the lithium strontium lead nitride Li4Sr3PbN4 (I-42m) was studied in vdW-DF-C09, where its volume of the unit cell (Z = 2) equals 426.4 Å³ and its volume per atom equals 17.77 Å³.